{"compound": "LiCaSbS", "space_group": "P4/nmm", "method": "r2SCAN meta-GGA", "volume of the unit cell (Z = 2) [Å³]": 177.4, "volume per atom [Å³]": 22.17}
{"compound": "Hf2GeTe2", "space_group": "P63/mmc", "method": "r2SCAN+D4", "volume of the unit cell (Z = 2) [Å³]": 265.0}
{"compound": "MgCoO2", "space_group": "P4/mmm", "method": "r2SCAN+U", "volume of the unit cell (Z = 1) [Å³]": 37.92}
{"compound": "InAl3SbAs3", "space_group": "Pmm2", "method": "r2SCAN meta-GGA", "volume of the unit cell (8 atoms) [Å³]": 206.2}
{"compound": "BiScTaO6", "space_group": "P42nm", "method": "r2SCAN meta-GGA", "volume of the unit cell (Z = 2) [Å³]": 232.6}
{"compound": "orthorhombic Sb2Se3", "space_group": "Pnma", "method": "RPBE", "remark": "it relaxed far from the starting structure", "volume of the unit cell (Z = 4) [Å³]": 790.2}
{"compound": "AgSe", "space_group": "F-43m", "method": "PET-MAD-S 1.6 (machine-learned potential)", "volume of the unit cell (8 atoms) [Å³]": 205.4}
{"compound": "NiAs2", "space_group": "Fm-3m", "method": "MACE-MPA-0 (machine-learned potential)", "volume of the unit cell (Z = 4) [Å³]": 205.5}
{"compound": "LiFe2ZnAs2", "space_group": "Pmma", "method": "PET-OMAD-S (machine-learned potential)", "volume of the unit cell (Z = 2) [Å³]": 165.7}
{"compound": "NaTaBr6", "space_group": "R-3", "method": "r2SCAN+rVV10", "volume of the unit cell (hexagonal axes) [Å³]": 714.7, "number of formula units Z": 3, "volume per atom [Å³]": 29.78}
{"compound": "In3AlP3As", "space_group": "Pmm2", "method": "PET-OMat-S (machine-learned potential)", "volume of the unit cell [Å³]": 205.0, "number of atoms in the cell": 8}
{"compound": "Ba3Mg2CdO6", "space_group": "C2", "method": "HSE06 hybrid DFT", "volume of the unit cell [Å³]": 424.9, "number of atoms in the cell": 24}
{"compound": "ZrTaNbN3", "space_group": "Cm", "method": "DFT (PBE)", "volume of the unit cell (Z = 4) [Å³]": 267.9}
{"compound": "KZnP", "space_group": "P63/mmc", "method": "SCAN", "volume of the unit cell (Z = 2) [Å³]": 143.2, "volume per atom [Å³]": 23.87}
{"compound": "VRhSn", "space_group": "F-43m", "method": "PET-OMAD-S (machine-learned potential)", "volume of the unit cell (12 atoms) [Å³]": 214.1}
{"compound": "Li4TiS4", "space_group": "C2", "method": "r2SCAN+rVV10", "volume of the unit cell (Z = 2) [Å³]": 345.1}
{"compound": "stannite-type Cu2ZnSnSe4", "method": "DFT (PBEsol)", "volume of the unit cell (16 atoms) [Å³]": 362.3, "volume per atom [Å³]": 22.64}
{"compound": "Ta3Ni5Sb5", "space_group": "C2", "method": "r2SCAN meta-GGA", "volume of the unit cell [Å³]": 507.3, "number of formula units Z": 2}
{"compound": "Sr2Ca2IBr7", "space_group": "Cm", "method": "r2SCAN+D3(BJ)", "volume of the unit cell [Å³]": 866.9, "number of formula units Z": 2, "volume per atom [Å³]": 36.12}
{"compound": "LaNbV2Se5", "space_group": "P1", "method": "r2SCAN+rVV10", "volume of the unit cell [Å³]": 1556, "number of atoms in the cell": 72}
{"compound": "EuPdTl", "space_group": "Pnma", "method": "PBE+U", "volume of the unit cell (12 atoms) [Å³]": 308.3}
{"compound": "BaZn2AlGe", "space_group": "Fmm2", "method": "vdW-DF3-opt2", "volume of the unit cell (20 atoms) [Å³]": 434.2, "volume per atom [Å³]": 21.71}
{"compound": "BiScSe3", "space_group": "P21/m", "method": "r2SCAN+rVV10", "volume of the unit cell [Å³]": 556.6, "number of atoms in the cell": 20, "volume per atom [Å³]": 27.83}
{"compound": "UCrC2", "space_group": "Pnma", "method": "r2SCAN meta-GGA", "volume of the unit cell [Å³]": 187.5, "number of atoms in the cell": 16}
{"compound": "Rb2HfF6", "space_group": "P42/mnm", "method": "r2SCAN meta-GGA", "volume of the unit cell [Å³]": 391.1, "number of formula units Z": 2}
{"compound": "Na4Be2O(BO3)2", "space_group": "C2", "method": "r2SCAN meta-GGA", "volume of the unit cell (Z = 2) [Å³]": 297.6}
{"compound": "Au4Zr2Se3S3", "space_group": "Cm", "method": "PBEsol0+SOC", "volume of the unit cell [Å³]": 596.1, "number of formula units Z": 2}
{"compound": "Gd3CuGeS7", "space_group": "P63", "method": "r2SCAN meta-GGA", "volume of the unit cell (24 atoms) [Å³]": 500.4, "volume per atom [Å³]": 20.85}
{"compound": "GeAl2Te4", "space_group": "R-3m", "method": "DFT-LDA", "volume of the unit cell (hexagonal axes) [Å³]": 557.3, "number of atoms in the cell": 21}
{"compound": "WMoSO3", "space_group": "Amm2", "method": "PET-MAD-S 1.6 (machine-learned potential)", "volume of the unit cell (12 atoms) [Å³]": 153.2, "volume per atom [Å³]": 12.76}
{"compound": "ZnHfN2", "space_group": "I41/amd", "method": "PET-MAD-S 1.6 (machine-learned potential)", "volume of the unit cell (Z = 4) [Å³]": 179.8}
{"compound": "Ag", "space_group": "Fm-3m", "method": "r2SCAN meta-GGA", "volume of the unit cell [Å³]": 69.15, "number of atoms in the cell": 4}